Computed values

Formula  Space group  Case  Method  Free path beyond which half of the heat is carried at 300 K by the Boltzmann equation in a learned potential [nm]
CuNbSe2  P63mc  temperature: 300  Boltzmann equation in PET-OMAD (on a structure that the potential relaxed and DFT didn't)  96.3